Calculated properties

* Ga3AlSb4 (Pm): PBEsol volume of the unit cell (8 atoms) 229.3 Å³
* SrPd2In (P6_3/mmc): PET-OMAD-S (machine-learned potential) unit-cell volume (Z = 2) 183.5 Å³, volume per atom 22.94 Å³
* Co2AgAl (P3m1): EAM (force field) conventional cell volume 56.09 Å³, number of atoms in the cell 4
* Cd2HgZn3S6 (P3m1): optB86b-vdW conventional cell volume 271.0 Å³, number of formula units Z 1
* Hg2SSe (R3m): Stillinger-Weber (force field) unit cell volume (hexagonal axes) 318.8 Å³, number of formula units Z 3
* CoCuSn3 (P6_3mc): r2SCAN unit cell volume 193.2 Å³, number of atoms in the cell 10, volume per atom 19.32 Å³
* NbS3-I: HSEsol cell volume V 307.7 Å³, number of formula units Z 4
* PrPt2 (Fd-3m): OFR2 cell volume (24 atoms) 463.2 Å³, volume per atom 19.30 Å³